First-principles data

amorphous iron-zirconium-silicon-boron (76 at.% Fe, 2 at.% Zr, 13 at.% Si and 9 at.% B) by DFT-r2SCAN (remark: a learned potential made the glass) → vibrational entropy at 300 K 3.20 k_B per atom, zero-point energy 44.3 meV/atom
non-crystalline Al$_{15.6}$B$_{8.8}$Ca$_{8}$Si$_{7.6}$O$_{59.9}$ by r²SCAN+rVV10 (remark: a learned potential made the glass) → vibrational entropy at 300 K 1.78 k_B per atom, zero-point energy 97.3 meV/atom
non-crystalline B$_{29.8}$O$_{58.5}$Ba$_{7.3}$Al$_{4.4}$ by r²SCAN+rVV10 (remark: a learned potential made the glass) → vibrational entropy at 300 K 1.90 k_B per atom, zero-point energy 113 meV/atom
amorphous cobalt-nickel-tantalum (61 at.% Co, 29 at.% Ni and 10 at.% Ta) by DFT-r2SCAN (remark: a learned potential made the glass; some cells are partly ordered) → vibrational entropy at 300 K 3.74 k_B per atom, zero-point energy 34.9 meV/atom
amorphous Ni69Co25P6 by DFT-r2SCAN (remark: a learned potential made the glass; some cells are partly ordered) → vibrational entropy at 300 K 3.58 k_B per atom, zero-point energy 37.0 meV/atom
non-crystalline Zr$_{29}$Hf$_{4.3}$O$_{66.7}$ by r²SCAN+rVV10 (remark: a learned potential made the glass) → vibrational entropy at 300 K 2.29 k_B per atom, zero-point energy 67.9 meV/atom
non-crystalline germanium-tellurium-selenium (34 at.% Ge, 45 at.% Te and 21 at.% Se) by r²SCAN+rVV10 (remark: a learned potential made the glass) → vibrational entropy at 300 K 5.41 k_B per atom, zero-point energy 22.5 meV/atom
non-crystalline Al$_{21.4}$Ti$_{15.5}$O$_{63.1}$ by r²SCAN+rVV10 (remark: a learned potential made the glass) → vibrational entropy at 300 K 1.77 k_B per atom, zero-point energy 83.9 meV/atom